Computed values

Ni4Pt5 (C2/m, monoclinic) | r2SCAN | unit-cell volume 241.9 Å³ | number of formula units Z 2